{"formula": "orthorhombic KCaAsO₄", "sg": "Cmcm, #63", "xc": "r2SCAN meta-GGA", "energy above the convex hull [meV/atom]": 8, "E_coh [eV per atom]": 4.73, "crystal density [g cm⁻³]": 3.45}
{"formula": "monoclinic ordered Mg₀.₅Zn₀.₅CuO₂", "sg": "C2, #5", "xc": "r2SCAN meta-GGA", "crystal density [g cm⁻³]": 5.361, "⟨d_NN⟩ [Å]": 1.967, "lattice constant a [Å]": 7.431, "lattice parameter b [Å]": 11.42, "c-axis lattice parameter [Å]": 5.532, "β angle of the conventional unit cell [degrees]": 132.2}